Simulation summary

1. CoMnP<sub>2</sub> in Pmc2<sub>1</sub>: r²SCAN maximum local moment m<sub>max</sub> 1.79 Bohr magnetons, magnetic polarization J 0.00 T, absolute spin polarisation at the Fermi level 0.00 %, energy gain of the FM state over the most stable alternative spin configuration -6 meV per magnetic atom
2. CuGdO<sub>3</sub> in R-3c: HSE maximum local moment m<sub>max</sub> 6.87 Bohr magnetons, magnetic polarization J 0.00 T
3. AlBaNi<sub>2</sub> in P2/m: r²SCAN maximum local moment m<sub>max</sub> 0.31 Bohr magnetons, magnetic polarization J 0.00 T, absolute spin polarisation at the Fermi level 3 %
4. CoFe<sub>8</sub>O<sub>16</sub>Zn<sub>3</sub> in P-4m2: HSE maximum local moment m<sub>max</sub> 4.05 Bohr magnetons, magnetic polarization J 0.00 T, energy gain of the FM state over the most stable alternative spin configuration -22 meV per magnetic atom
5. Gd3Ga5O12 in P-3m1: r²SCAN maximum local moment m<sub>max</sub> 6.84 Bohr magnetons, magnetic polarization J 0.00 T, energy gain of the FM state over the most stable alternative spin configuration -6 meV per magnetic atom
6. MoBO3 in P6_322: r²SCAN+U maximum local moment m<sub>max</sub> 1.82 Bohr magnetons, magnetic polarization J 0.00 T, energy gain of the FM state over the most stable alternative spin configuration -5 meV per magnetic atom
7. Fe<sub>2</sub>Te<sub>4</sub>Zn in I-4: r²SCAN+rVV10 maximum local moment m<sub>max</sub> 3.41 Bohr magnetons, magnetic polarization J 0.00 T, energy gain of the FM state over the most stable alternative spin configuration -361 meV per magnetic atom
8. CaNiO2 in R-3m: r²SCAN maximum local moment m<sub>max</sub> 1.64 Bohr magnetons, magnetic polarization J 0.00 T, energy gain of the FM state over the most stable alternative spin configuration -2 meV per magnetic atom
9. MnSbTi in P4/nmm: r²SCAN maximum local moment m<sub>max</sub> 3.54 Bohr magnetons, magnetic polarization J 0.00 T, absolute spin polarisation at the Fermi level 0.00 %, energy gain of the FM state over the most stable alternative spin configuration -23 meV per magnetic atom
10. AlCo<sub>2</sub>Zn<sub>2</sub> in I4/mmm: r²SCAN+rVV10 maximum local moment m<sub>max</sub> 0.82 Bohr magnetons, magnetic polarization J 0.00 T, absolute spin polarisation at the Fermi level 0.00 %, energy gain of the FM state over the most stable alternative spin configuration -12 meV per magnetic atom
11. AgGe<sub>4</sub>Mn<sub>5</sub> in Pmm2: r²SCAN maximum local moment m<sub>max</sub> 3.73 Bohr magnetons, magnetic polarization J 0.00 T, absolute spin polarisation at the Fermi level 0.00 %, energy gain of the FM state over the most stable alternative spin configuration -69 meV per magnetic atom
12. IrMgO<sub>6</sub>Pb<sub>2</sub> in C2/m: r²SCAN maximum local moment m<sub>max</sub> 0.92 Bohr magnetons, magnetic polarization J 0.00 T, energy gain of the FM state over the most stable alternative spin configuration -113 meV per magnetic atom
13. Co<sub>2</sub>O<sub>5</sub>Sb<sub>2</sub> in Pbam: r²SCAN+U+rVV10 maximum local moment m<sub>max</sub> 2.47 Bohr magnetons, magnetic polarization J 0.00 T, energy gain of the FM state over the most stable alternative spin configuration -27 meV per magnetic atom
14. CoCuNi in P-3m1: GGA-PBEsol (remark: the magnetic order is undecided) maximum local moment m<sub>max</sub> 1.67 Bohr magnetons, magnetic polarization J 0.78 T, absolute spin polarisation at the Fermi level 61 %, energy gain of the FM state over the most stable alternative spin configuration 1 meV per magnetic atom
15. Ca<sub>2</sub>O<sub>4</sub>V in Pbca: r²SCAN+U maximum local moment m<sub>max</sub> 0.76 Bohr magnetons, magnetic polarization J 0.00 T, energy gain of the FM state over the most stable alternative spin configuration -35 meV per magnetic atom
16. CrO<sub>6</sub>Sc<sub>2</sub>Zn in P-1: r²SCAN+U maximum local moment m<sub>max</sub> 1.70 Bohr magnetons, magnetic polarization J 0.21 T, energy gain of the FM state over the most stable alternative spin configuration 3 meV per magnetic atom
17. BaNd<sub>2</sub>NiO<sub>5</sub> in Immm: r²SCAN+U (remark: 4f moments left out) maximum local moment m<sub>max</sub> 1.62 Bohr magnetons, magnetic polarization J 0.00 T, energy gain of the FM state over the most stable alternative spin configuration -52 meV per magnetic atom
18. Be<sub>3</sub>Co in Fm-3m: r²SCAN (remark: the magnetic order is undecided) maximum local moment m<sub>max</sub> 0.29 Bohr magnetons, magnetic polarization J 0.00 T, absolute spin polarisation at the Fermi level 0.00 %, energy gain of the FM state over the most stable alternative spin configuration -1 meV per magnetic atom
19. SnTc2O6 in P42/mnm: HSE maximum local moment m<sub>max</sub> 1.72 Bohr magnetons, magnetic polarization J 0.00 T, energy gain of the FM state over the most stable alternative spin configuration -95 meV per magnetic atom
20. FeGeHf in P-62m: r²SCAN (remark: the magnetic order is undecided) maximum local moment m<sub>max</sub> 2.30 Bohr magnetons, magnetic polarization J 0.13 T, absolute spin polarisation at the Fermi level 17 %, energy gain of the FM state over the most stable alternative spin configuration -72.5 meV per magnetic atom
21. B<sub>2</sub>Fe<sub>2</sub>Y in I4/mmm: r²SCAN (remark: the magnetic order is undecided) maximum local moment m<sub>max</sub> 1.69 Bohr magnetons, magnetic polarization J 0.57 T, absolute spin polarisation at the Fermi level 8 %, energy gain of the FM state over the most stable alternative spin configuration 0.0 meV per magnetic atom
22. Ti3Ag2Al4 in P-3m1: r²SCAN maximum local moment m<sub>max</sub> 0.77 Bohr magnetons, magnetic polarization J 0.00 T, absolute spin polarisation at the Fermi level 0.00 %, energy gain of the FM state over the most stable alternative spin configuration -22 meV per magnetic atom
23. AuCoCuSe<sub>3</sub> in P4/nmm: r²SCAN+rVV10 maximum local moment m<sub>max</sub> 1.58 Bohr magnetons, magnetic polarization J 0.00 T, absolute spin polarisation at the Fermi level 0.00 %, energy gain of the FM state over the most stable alternative spin configuration -53 meV per magnetic atom
24. PdVSe4 in P-3m1: r²SCAN (remark: the magnetic order is undecided) maximum local moment m<sub>max</sub> 1.47 Bohr magnetons, magnetic polarization J 0.11 T, absolute spin polarisation at the Fermi level 53 %, energy gain of the FM state over the most stable alternative spin configuration 0.0 meV per magnetic atom